Calculated properties

CdGa$_{4}$Bi$_{4}$S (R3m) was studied in r²SCAN+rVV10, where its average volume per atom equals 30.2 Å³/atom.

Within r²SCAN+rVV10, Cu$_{2}$ZnSnO$_{4}$ (Cmcm) is found to have a net magnetization of 0.00 μB/atom.

Within r²SCAN with HSE06 band edges, a Nb-site vacancy (VNb) in Ba$_{3}$ZnNb$_{2}$O$_{9}$ (P$\bar{3}$m1) is found to have a no. of unpaired e⁻ (charge +1) of 0.00, a no. of unpaired e⁻ (charge 0) of 1, a no. of unpaired e⁻ (charge -1) of 0.00 and a no. of unpaired e⁻ (charge -5) of 0.00.

Within r²SCAN, NiSi$_{2}$ (Cmce) is found to have a centroid of the Ni-projected phonon DOS of 215 1/cm and a centroid of the Si-projected phonon DOS of 295 1/cm.